[DFT (r2SCAN)] InGaP2(110) with a TiAl overlayer: interface energy = -0.399 J/m²